r2SCAN + spin-orbit coupling predicts that Hg(ClO3)(OH) (space group Pbcm) has a valence spin splitting of 0.00 meV, a valence spin splitting coefficient α of 0.00 eV Å, a conduction spin splitting of 0.00 meV and a conduction spin splitting coefficient α of 0.00 eV Å. r2SCAN + spin-orbit coupling gives rhombohedral VFe4AlSi2 (space group No. 166) a valence spin splitting of 0.00 meV, a valence spin splitting coefficient α of 0.00 eV Å, a conduction spin splitting of 0.00 meV and a conduction spin splitting coefficient α of 0.00 eV Å. r2SCAN + spin-orbit coupling predicts that monoclinic C14H10N2O9Zn (space group No. 15) has a valence spin splitting of 0.00 meV, a valence spin splitting coefficient α of 0.00 eV Å, a conduction spin splitting of 0.00 meV and a conduction spin splitting coefficient α of 0.00 eV Å. r2SCAN + spin-orbit coupling predicts that trigonal NaBaYCl6 (space group No. 163) has a valence spin splitting of 0.00 meV, a valence spin splitting coefficient α of 0.00 eV Å, a conduction spin splitting of 0.00 meV and a conduction spin splitting coefficient α of 0.00 eV Å. r2SCAN + spin-orbit coupling predicts that C15H16F3NO4 (space group P-1) has a valence spin splitting of 0.00 meV, a valence spin splitting coefficient α of 0.00 eV Å, a conduction spin splitting of 0.00 meV and a conduction spin splitting coefficient α of 0.00 eV Å. r2SCAN + spin-orbit coupling predicts that tetragonal SrHF (space group No. 129) has a valence spin splitting of 0.00 meV, a valence spin splitting coefficient α of 0.00 eV Å, a conduction spin splitting of 0.00 meV and a conduction spin splitting coefficient α of 0.00 eV Å. r2SCAN + spin-orbit coupling predicts that cubic Tl3TaS4 (space group No. 217) has a valence spin splitting of 10 meV, a valence spin splitting coefficient α of 0.20 eV Å, a conduction split off energy of 0.63 eV and a conduction spin splitting of 0.00 meV. r2SCAN + spin-orbit coupling gives KCdAsCl6 (space group P312) a valence spin splitting of 0.00 meV and a conduction spin splitting of 170 meV. r2SCAN + spin-orbit coupling predicts that Ba2YBiO6 (space group R-3) has a valence spin splitting of 0.00 meV, a valence spin splitting coefficient α of 0.00 eV Å, a conduction spin splitting of 0.00 meV and a conduction spin splitting coefficient α of 0.00 eV Å. r2SCAN + spin-orbit coupling predicts that orthorhombic Na2NiO3 (space group No. 70) has a valence spin splitting of 0.00 meV, a valence spin splitting coefficient α of 0.00 eV Å, a conduction spin splitting of 0.00 meV and a conduction spin splitting coefficient α of 0.00 eV Å. r2SCAN + spin-orbit coupling predicts that trigonal NaLiZnS2 (space group No. 156) has a valence spin splitting of 0.00 meV and a conduction spin splitting of 0.00 meV. r2SCAN + spin-orbit coupling gives Cs3Cd2GeBr9 (space group P-3m1) a valence spin splitting of 0.00 meV, a valence spin splitting coefficient α of 0.00 eV Å, a conduction spin splitting of 0.00 meV and a conduction spin splitting coefficient α of 0.00 eV Å. r2SCAN + spin-orbit coupling predicts that trigonal Ba3CaRe2N6 (space group No. 164) has a valence spin splitting of 0.00 meV, a valence spin splitting coefficient α of 0.00 eV Å, a conduction spin splitting of 0.00 meV and a conduction spin splitting coefficient α of 0.00 eV Å. r2SCAN + spin-orbit coupling gives RbAg(SO4)2 (space group P-1) a valence spin splitting of 0.00 meV, a valence spin splitting coefficient α of 0.00 eV Å, a conduction spin splitting of 0.00 meV and a conduction spin splitting coefficient α of 0.00 eV Å. r2SCAN + spin-orbit coupling predicts that Tl2InI3 (space group Immm) has a valence spin splitting of 0.00 meV, a valence spin splitting coefficient α of 0.00 eV Å, a conduction spin splitting of 0.00 meV and a conduction spin splitting coefficient α of 0.00 eV Å. r2SCAN + spin-orbit coupling predicts that orthorhombic Ca4N2S (space group No. 63) has a valence spin splitting of 0.00 meV, a valence spin splitting coefficient α of 0.00 eV Å, a conduction spin splitting of 0.00 meV and a conduction spin splitting coefficient α of 0.00 eV Å. r2SCAN + spin-orbit coupling gives monoclinic K3Cr4O12(PO4) (space group No. 9) a valence spin splitting of 0.00 meV and a conduction spin splitting of 0.00 meV. r2SCAN + spin-orbit coupling gives orthorhombic Ga5P3Se3 (space group No. 25) a valence spin splitting of 2 meV, a conduction spin splitting of 0.00 meV and a conduction spin splitting coefficient α of 0.14 eV Å. r2SCAN + spin-orbit coupling gives triclinic C7H8N6O2S (space group No. 2) a valence spin splitting of 0.00 meV, a valence spin splitting coefficient α of 0.00 eV Å, a conduction spin splitting of 0.00 meV and a conduction spin splitting coefficient α of 0.00 eV Å. r2SCAN + spin-orbit coupling predicts that La3In5O12 (space group Ia-3d) has a valence spin splitting of 0.00 meV, a valence spin splitting coefficient α of 0.00 eV Å, a conduction spin splitting of 0.00 meV and a conduction spin splitting coefficient α of 0.00 eV Å. r2SCAN + spin-orbit coupling predicts that monoclinic HgP2H4 (space group No. 9) has a valence spin splitting of 2 meV, a conduction spin splitting of 26 meV and a conduction spin splitting coefficient α of 0.17 eV Å. r2SCAN + spin-orbit coupling gives orthorhombic Ca5Ge2Te2 (space group No. 64) a valence spin splitting of 0.00 meV, a valence spin splitting coefficient α of 0.00 eV Å, a conduction spin splitting of 0.00 meV and a conduction spin splitting coefficient α of 0.00 eV Å. r2SCAN + spin-orbit coupling gives Na2SrThF8 (space group I-4m2) a valence spin splitting of 0.00 meV and a conduction spin splitting of 0.00 meV. r2SCAN + spin-orbit coupling predicts that hexagonal Cs3In2Br9 (space group No. 194) has a valence spin splitting of 0.00 meV, a valence spin splitting coefficient α of 0.00 eV Å, a conduction spin splitting of 0.00 meV and a conduction spin splitting coefficient α of 0.00 eV Å. r2SCAN + spin-orbit coupling gives monoclinic C11H10O2 (space group No. 4) a valence spin splitting of 0.00 meV and a conduction spin splitting of 0.00 meV. r2SCAN + spin-orbit coupling gives orthorhombic Ba5NbN5 (space group No. 57) a valence spin splitting of 0.00 meV, a valence spin splitting coefficient α of 0.00 eV Å, a conduction spin splitting of 0.00 meV and a conduction spin splitting coefficient α of 0.00 eV Å. r2SCAN + spin-orbit coupling predicts that NaMo6Cl13 (space group P-1) has a valence spin splitting of 0.00 meV, a valence spin splitting coefficient α of 0.00 eV Å, a conduction spin splitting of 0.00 meV and a conduction spin splitting coefficient α of 0.00 eV Å. r2SCAN + spin-orbit coupling gives hexagonal LaZn3As3 (space group No. 176) a valence spin splitting of 0.00 meV, a valence spin splitting coefficient α of 0.00 eV Å, a conduction spin splitting of 0.00 meV and a conduction spin splitting coefficient α of 0.00 eV Å. r2SCAN + spin-orbit coupling predicts that rhombohedral AcAg(SeO3)2 (space group No. 148) has a valence spin splitting of 0.00 meV, a valence spin splitting coefficient α of 0.00 eV Å, a conduction spin splitting of 0.00 meV and a conduction spin splitting coefficient α of 0.00 eV Å. r2SCAN + spin-orbit coupling predicts that triclinic C20H13BrO5 (space group No. 2) has a valence spin splitting of 0.00 meV, a valence spin splitting coefficient α of 0.00 eV Å, a conduction spin splitting of 0.00 meV and a conduction spin splitting coefficient α of 0.00 eV Å. r2SCAN + spin-orbit coupling predicts that orthorhombic SrAl4Te7 (space group No. 31) has a valence spin splitting of 28 meV, a conduction spin splitting of 5 meV and a conduction spin splitting coefficient α of 0.17 eV Å. r2SCAN + spin-orbit coupling predicts that monoclinic Ba2Sr2Sb3 (space group No. 12) has a valence spin splitting of 0.00 meV, a valence spin splitting coefficient α of 0.00 eV Å, a conduction spin splitting of 0.00 meV and a conduction spin splitting coefficient α of 0.00 eV Å.